DFT results

At the r²SCAN+rVV10+SOC level, Pb4ZnS5 (No. 79) shows a unit cell volume (20 atoms) of 489.4 Å³.
According to optB88-vdW, K3NaSn3Se8 (P4/nbm) has a conventional cell volume of 917.4 Å³, a number of atoms in the cell of 30 and a volume per atom of 30.58 Å³.